{"compound": "strontium in aluminum at 850 K", "method": "DFT (r2SCAN)", "free energy of solute segregation to grain boundaries [eV]": -1.52, "most negative segregation energy [eV]": -2.55, "misfit volume ΔV [Å³]": 25.8}
{"compound": "SrRh5As2", "space_group": "Immm, orthorhombic", "method": "DFT (r2SCAN)", "bulk modulus B_0 [GPa]": 154}
{"compound": "corundum (aluminum(III) oxide)", "system": "tungsten incorporated on the aluminum sublattice (W_{Al})", "method": "DD-RSH-CAM", "(0/-1) defect level above the top of the valence band [eV]": 8.56, "(0/-1) defect level below the bottom of the conduction band [eV]": 1.50}
{"compound": "Mg3CdO4", "space_group": "Pmmm", "system": "at 600 K", "method": "DFT (r2SCAN)", "median mean free path (MFP) of heat-conducting phonons [nm]": 9.6, "median v_g of heat-carrying phonons [km/s]": 3.9, "median lifetime of heat-carrying phonons [ps]": 2.5}
{"compound": "Ba8Cu8O19", "space_group": "P1, triclinic", "method": "hybrid DFT (HSE06)", "largest sphere-integrated Cu moment magnitude [μ_B]": 0.61, "largest sphere-integrated O moment magnitude [μ_B]": 0.16}
{"compound": "Ta3Pd2Se", "space_group": "P4/nmm", "method": "DFT (r2SCAN)", "computed bandgap [eV]": 0.00}
{"compound": "Na3AlAs2", "space_group": "Ibam, orthorhombic", "method": "DFT (r2SCAN)", "elastic stiffness C11 [GPa]": 28.4, "elastic stiffness C12 [GPa]": 20.9, "elastic stiffness C13 [GPa]": 14.1, "elastic stiffness C22 [GPa]": 53.4, "elastic stiffness C23 [GPa]": 21.7, "elastic stiffness C33 [GPa]": 47.3}
{"compound": "BaPd2Al", "space_group": "Pmmn, orthorhombic", "method": "DFT (r2SCAN)", "average Bader volume of Ba [Å³]": 28.9, "average Bader volume of Pd [Å³]": 27.3, "average Bader volume of Al [Å³]": 12.2}